rev-vdW-DF2 gives trigonal Ho2CF2 (space group P-3m1) (remark: 4f moments left out) a magnetic moment of 0.0 Bohr magnetons per atom.
r2SCAN+rVV10 gives monoclinic C5H10CuO6 (space group P2_1) a magnetic moment of 0.0 Bohr magnetons per atom.